Within HSE12, CoN2 (Pnnm) is found to have a total spin moment of 0.48 μB per formula unit.

Sc2ZrC4 (P4/mmm) was studied in DFT (r2SCAN), where its total spin moment equals 0.00 μB per formula unit.

Within r2SCAN+rVV10, PtMoO5 (Cmcm) is found to have a total spin moment of 0.00 μB per formula unit.

Within DFT (r2SCAN), CsBaRh4Ge4 (Cmmm, #65) is found to have a total spin moment of 0.00 μB per formula unit.

HfO(TeO3) (P21/c) was studied in r2SCAN+D4, where its total spin moment equals 0.00 μB per formula unit.

Ta4N (I41md) was studied in DFT (r2SCAN), where its total spin moment equals 0.00 μB per formula unit.

Within DFT-PBE, VNbO4 (Imm2) (remark: another spin order may be lower) is found to have a total spin moment of 2.00 μB per formula unit.

Within r2SCAN+rVV10, CsAgCdO2 (P2/c, #13) is found to have a total spin moment of 0.00 μB per formula unit.

Within r2SCAN+rVV10, K2MgHgCdTe4 (I222, #23) is found to have a total spin moment of 0.00 μB per formula unit.

Within DFT (r2SCAN), Hf3NbCo8 (R3m, #160) is found to have a total spin moment of 9.25 μB per formula unit.

Li2Y3Au3 (P63/mcm) was studied in DFT (r2SCAN), where its total spin moment equals 0.00 μB per formula unit.

Within r2SCAN+rVV10, holmium lithium fluoride (P4/nbm, #125) (remark: 4f moments left out) is found to have a total spin moment of 0.00 μB per formula unit.